Simulation summary

Calculations on the K(Ba) defect in tetragonal BaSr₂AlO₄F [I4/mcm] with r2SCAN with HSE06 band edges (remark: further charges may be stable) yield a no-phonon line energy for electron trapping by the defect in charge state 0 of 5.03 eV, a dFC (electron capture, initial charge state 0) of 1.22 eV, an average phonon energy for electron capture in charge state 0 of 57 meV, a lower bound on the Huang–Rhys factor S for electron capture in charge state 0 of 21.4, a classical electron capture barrier ΔEb (initial charge 0) of 2.97 eV and an emission maximum assuming radiative electron capture by a center of charge 0 of 3.81 eV.